Simulation summary

Crystal; Symmetry; Functional; Result
Fe2Pd7; Fmmm; r²SCAN; "elastic constant (C44) 91.4 GPa; elastic constant (C55) 73.3 GPa; elastic constant (C66) 97.4 GPa"
WLa2N4; Fddd; r²SCAN; "rms displacement at 298 K (N, a) 0.097 Å; rms displacement at 298 K (N, b) 0.098 Å; rms displacement at 298 K (N, c) 0.093 Å"
AgRhBa4; C2/c; r2SCAN+rVV10; "nearest neighbours (Ba–Rh) 2.84 Å; nearest neighbours (Ba–Ag) 3.40 Å"
Co6Nb4Ta3; R-3m; PET-OMat-S (machine-learned potential); energy of formation -0.22 eV per atom